r2SCAN meta-GGA predicts that Sc2NiCuGa4 (Amm2) has a mean Bader atomic volume of scandium of 11.4 Å^3, a mean Bader atomic volume of nickel of 15.8 Å^3, a mean Bader atomic volume of copper of 15.8 Å^3 and a mean Bader atomic volume of gallium of 17.4 Å^3.

r2SCAN+rVV10 predicts that Ba2BeUS5 (Cmc21) has an electron effective mass along [100] of 3.7 m₀ and an electron effective mass along the c axis of 50 m₀.

r2SCAN meta-GGA predicts that GaP(100) with an YB12 overlayer has a γ_int of 1.38 J m⁻².

r2SCAN meta-GGA predicts that Co and In on each other's sites in Zr2Co2In (P4/mbm) (charge: 0) has a close anti-site pair energy of 1.79 eV.

r2SCAN with HSE06 band edges predicts that a vacant Ge site (Va_{Ge}) in gamma-Ge3N4 (Fd-3m) (site 16d at 0.5 0.5 0.5, in equilibrium with the phases into which the crystal would decompose) has a charge-state -3 formation energy (EF at the VB maximum) of 12.67 eV and a charge-state -4 formation energy (EF at the VB maximum) of 14.96 eV.

r2SCAN+U predicts that Rb2MnO4 (Pnma) has an elastic modulus c44 of 12.3 GPa, an elastic modulus c55 of 16.0 GPa and an elastic modulus c66 of 15.0 GPa.

r2SCAN+rVV10 predicts that C11H14N2O2 (C2/c) has an elastic modulus c46 of -0.8 GPa.

r2SCAN meta-GGA predicts that Ac2Ag5Zn5 (Pmmm) has an enthalpy of formation of -0.25 eV/atom.

r2SCAN+rVV10 shifted to the HSE06 gap gives C8H8O4F2 (P-1) a calculated onset–gap separation (E_onset − E_gap) of 0.03 eV, an optical absorption edge at 10 μm⁻¹ (direct transitions only) of 3.36 eV, a linear absorption coefficient (direct transitions, 589 nm) of 0.00 per μm and a limiting efficiency of a 0.5-micrometre-thick solar cell based on the direct absorption spectrum of 2.1 %.

r2SCAN+rVV10 with HSE06 band edges predicts that a Si atom occupying an Al lattice site (Si_{Al}) in Ba3Al3As5 (R-3c) (site 36f at 0.03 0.48 0.05) has a number of unpaired electrons (q = +1) of 0.00, a number of unpaired electrons (q = 0) of 1 and a number of unpaired electrons (q = -1) of 0.00.

r2SCAN meta-GGA predicts that AgAsO3 (R-3) has a Frohlich constant for electrons of 1.32, an electron polaron binding energy of 68 meV, a conduction-band polaron mass of 0.36 m₀, a hole Fröhlich parameter αh of 4.36, a hole polaron binding energy of 235 meV and an averaged LO-phonon energy ELO of 50 meV.

r2SCAN+rVV10 predicts that Ba2AlS4 (P21/m) has a luminous transmittance T_lum for a 10 nm thin film of 95 %, a hyperbolic bandwidth of 1.96 eV and a mean ε2 over 800–2500 nm (interband only, no Drude term) of 0.71.

DFT (PBEsol) predicts that BaNbBiO6 (P312) has a lowest optical phonon frequency at Γ (imaginary shown as negative) of 43.26 cm^-1, a ⟨ε∞⟩ of 4.889 and a n∞ (orientational average) of 2.211.

HSE06 hybrid DFT gives CsIn(TeO3)BrCl (P21/c) an enthalpy of formation of -1.36 eV/atom.

r2SCAN+rVV10 gives YbSi2(11-20) deposited on RbLuSe2(0001) (remark: this method failed a lab check: work of separation) an ideal work of separation of 0.45 J m⁻².

r2SCAN meta-GGA predicts that ScRhIn (P-62m) has an average Sc Bader charge of 1.55 e, an average Rh Bader charge of -1.45 e and an average In Bader charge of -0.11 e.